Calculated properties

formula & space group & case & method & remark & result \\
\hline
DyP₅ & P2₁/m, no. 11 & (102̄) facet, terminated by a half-occupied layer of P over DyP₂, from the bulk band edges & HSE06 & 4f levels left out & CBM depth below vacuum 5.34 eV \\
Ba₂LaIr₃O₁₂ & R3̄m, no. 166 & - & r²SCAN & - & bulk modulus B 114 GPa \\
SnGe2Cl6 & C2/c & - & r2SCAN+rVV10 & - & per-atom electron population of the occupied Cl(3p) states 5.4; barycentre of the filled part of the Cl 3p band referenced to the valence band edge E_v -2.53 eV \\
Cs₂HAuBr₆ & I4/mmm, no. 139 & - & PBEsol & - & mean atomic volume 31.8 Å³ per atom \\
AgIn(SeO₄)₂ & C2/m, no. 12 & - & r2SCAN with spin–orbit coupling & The undoped crystal's own electrons and holes change the coefficient by 10 μV/K or more up to 10¹⁸ per cm³ at 900 K, and the second set's often at heavier doping and lower temperature too. Those values hang on the gap, and on giving electrons and holes the same relaxation time. r2SCAN usually makes a gap too narrow. HSE06 gives these bands a gap of 2.76 eV; The holes are so heavy that they may hop rather than move in bands, which the calculation assumes & σ/τ at zero doping and T = 900 K 0.0022 ×10¹⁸ per Ω m s \\
Li3Pd2 & I4/mmm & - & r2SCAN+D4 & - & bulk modulus B 54 GPa \\
Ba3Au2Ge4 & C2/m & - & r²SCAN & - & elastic stiffness C44 29.9 GPa; elastic stiffness C55 32.1 GPa; elastic stiffness C66 29.2 GPa; elastic stiffness C15 -5.8 GPa; elastic stiffness C25 -8.6 GPa; elastic stiffness C35 -9.3 GPa \\
NbSiP & I4/mmm, no. 139 & - & r²SCAN & - & worst-axis ρ_0λ 19.0 ×10⁻¹⁶ Ω m² \\
Ba₂RhIrGa₆ & C2/m, no. 12 & - & r²SCAN & - & elastic stiffness C11 137 GPa; elastic stiffness C12 55.9 GPa; elastic stiffness C13 70.8 GPa; elastic stiffness C22 103 GPa; elastic stiffness C23 66.2 GPa; elastic stiffness C33 114 GPa \\
Cs₂LuF₅ & C2/m, no. 12 & - & r²SCAN & - & mean atomic volume 20.8 Å³ per atom \\
Ru2Ge3 & P-4c2 & (102) surface, ending in half a plane of Ge over Ge and Ge, from the bulk band edges & r²SCAN & - & surface ionization potential (IP) 4.38 eV \\
Zr₄ZnGa & P4/mcc, no. 124 & - & r²SCAN & - & absolute value of eQV_zz/h at the zinc nucleus 16.7 MHz; highest zero-field quadrupole resonance frequency of the Zn nuclei 5.00 MHz; V_zz at the Ga nucleus 6.95 ×10²¹ V/m²; gallium electric field gradient (EFG) asymmetry parameter 0.00; absolute value of eQV_zz/h at the gallium nucleus 28.7 MHz; highest zero-field quadrupole resonance frequency of the Ga nuclei 14.4 MHz \\